Simulation summary

HSE06 predicts that the Zr-Ca pair (Zr$_{\mathrm{Y}}$–Ca$_{\mathrm{Y}}$) in bixbyite Y$_{2}$O$_{3}$ has a (+/0) level relative to the valence band maximum of 0.40 eV, a (+/0) level's depth below the conduction band minimum of 5.26 eV, a (0/-) level relative to the valence band maximum of 5.42 eV, a (0/-) level's depth below the conduction band minimum of 0.24 eV, a (-/2-) level relative to the valence band maximum of 5.57 eV and a (-/2-) level's depth below the conduction band minimum of 0.09 eV. r2SCAN with HSE06 band edges predicts that Mg at the Ga position (Mg$_{\mathrm{Ga}}$) in Ga$_{2}$AlN$_{3}$ (space group Imm2, no. 44) (remark: further charges may be stable) has a (0/-) level relative to the valence band maximum of 0.60 eV and a (0/-) level's depth below the conduction band minimum of 3.16 eV. DD-RSH-CAM predicts that N on Ge's site in Ge7Si9 (space group Pm) (site 1b at 0.38 0.5 1.0) has a (0/-) level relative to the valence band maximum of 0.57 eV and a (0/-) level's depth below the conduction band minimum of 0.35 eV. DD-RSH-CAM predicts that Sn at the Sb position (Sn$_{\mathrm{Sb}}$) in InSb$_{2}$S$_{4}$Cl (space group C2/m, no. 12) (atomic position 4i: 0.45, 0, 0.22) (remark: further charges may be stable) has a (+/-) level relative to the valence band maximum of 0.73 eV and a (+/-) level's depth below the conduction band minimum of 1.58 eV. r2SCAN with HSE06 band edges predicts that Ce at the Mg position (Ce$_{\mathrm{Mg}}$) in MgSn$_{2}$O$_{5}$ (space group Cmcm, no. 63) (remark: further charges may be stable) has a (2+/+) level relative to the valence band maximum of 2.78 eV and a (2+/+) level's depth below the conduction band minimum of 0.82 eV. DD-RSH-CAM gives Cl at the O position (Cl$_{\mathrm{O}}$) in wollastonite-1A (CaSiO$_{3}$) (atomic position 2i: 0.24, 0.63, 0.52) (remark: further charges may be stable) a (+/-) level relative to the valence band maximum of 6.75 eV and a (+/-) level's depth below the conduction band minimum of 2.30 eV. r2SCAN with HSE06 band edges gives Li at the Zn position (Li$_{\mathrm{Zn}}$) in Zn$_{2}$Si$_{2}$As$_{3}$P (space group C2, no. 5) a (0/-) level relative to the valence band maximum of 0.03 eV and a (0/-) level's depth below the conduction band minimum of 1.76 eV. r2SCAN with HSE06 band edges predicts that Mg on In's site in Sr2InNbO6 (space group P21/c) (remark: further charges may be stable) has a (2+/0) level relative to the valence band maximum of 0.86 eV, a (2+/0) level's depth below the conduction band minimum of 4.42 eV, a (0/-) level relative to the valence band maximum of 0.92 eV and a (0/-) level's depth below the conduction band minimum of 4.36 eV. DD-RSH-CAM gives F at the Te position (F$_{\mathrm{Te}}$) in monoclinic As$_{2}$Te$_{3}$ (atomic position 4i: 0.28, 0, 0.34) a (+/-) level relative to the valence band maximum of 0.45 eV and a (+/-) level's depth below the conduction band minimum of 0.17 eV. r2SCAN with HSE06 band edges predicts that Si at the Al position (Si$_{\mathrm{Al}}$) in Sr$_{6}$YAl(BO$_{3}$)$_{6}$ (space group R$\bar{3}$, no. 148) has a (+/-) level relative to the valence band maximum of 5.38 eV and a (+/-) level's depth below the conduction band minimum of 1.44 eV. DD-RSH-CAM predicts that N at the O position (N$_{\mathrm{O}}$) in double perovskite La$_{2}$MgPtO$_{6}$ (crystallographic site 4e, x/a = 0.26, y/b = 0.71, z/c = 0.04) has a (+/0) level relative to the valence band maximum of 1.61 eV, a (+/0) level's depth below the conduction band minimum of 3.43 eV, a (0/-) level relative to the valence band maximum of 2.52 eV and a (0/-) level's depth below the conduction band minimum of 2.52 eV. HSE06 predicts that O at the P position (O$_{\mathrm{P}}$) in InAl$_{2}$P$_{3}$ (space group Cc, no. 9) (site 4a: 0.14 0.09 0.39) has a (+/-) level relative to the valence band maximum of 1.33 eV and a (+/-) level's depth below the conduction band minimum of 0.99 eV. DD-RSH-CAM predicts that Li at the Si position (Li$_{\mathrm{Si}}$) in 3C-SiC (space group F$\bar{4}$3m, no. 216) has a (2-/3-) level relative to the valence band maximum of 2.42 eV and a (2-/3-) level's depth below the conduction band minimum of 0.03 eV. r2SCAN+rVV10 with HSE06 band edges gives a Te vacancy (V$_{\mathrm{Te}}$) in K$_{2}$Te$_{3}$ (space group Pnma, no. 62) (direct coordinates 0.24 0.25 0.79, Wyckoff symbol 4c) (remark: further charges may be stable) a (0/2-) level relative to the valence band maximum of 1.03 eV and a (0/2-) level's depth below the conduction band minimum of 0.23 eV. HSE06 gives Tm at the Sr position (Tm$_{\mathrm{Sr}}$) in SrMgSi (space group Pnma, no. 62) (remark: 4f levels left out) a (+/0) level relative to the valence band maximum of 0.35 eV and a (+/0) level's depth below the conduction band minimum of 0.00 eV. HSE06 gives Er on K's site in KErO2 (space group R-3m) (remark: 4f levels left out) a (2+/+) level relative to the valence band maximum of 4.89 eV, a (2+/+) level's depth below the conduction band minimum of 0.75 eV, a (+/0) level relative to the valence band maximum of 5.14 eV, a (+/0) level's depth below the conduction band minimum of 0.50 eV, a (0/-) level relative to the valence band maximum of 5.26 eV and a (0/-) level's depth below the conduction band minimum of 0.38 eV.